When YScAl4 [F-43m] is calculated with DFT-PBEsol, the conventional cell volume (24 atoms) is 451.8 Å³.

When Hf2TiRu4Al [Pmmm] is calculated with DFT-r2SCAN, the conventional cell volume (8 atoms) is 123.1 Å³.

When CoTa2 [No. 140] is calculated with DFT-HSE06, the conventional cell volume is 182.9 Å³ and the number of atoms in the cell is 12.

We ran DFT-PBE on VTiHf2O8 [No. 8] and found that its conventional cell volume is 321.7 Å³, its number of atoms in the cell is 24 and its volume per atom is 13.41 Å³.

When AgNi2Mg6 [No. 71] is calculated with DFT-r2SCAN, the conventional cell volume is 645.8 Å³ and the number of atoms in the cell is 36.

When MgB2H8 [No. 102] is calculated with MACE-MPA-0 (machine-learned potential), the conventional cell volume (Z = 2) is 198.1 Å³ and the volume per atom is 9.006 Å³.

We ran DFT-r2SCAN on HgCa2Si [No. 225] and found that its conventional cell volume (16 atoms) is 398.4 Å³.

We ran r2SCAN+D3 on NaSb3F10 [No. 8] and found that its conventional cell volume is 453.9 Å³ and its number of atoms in the cell is 28.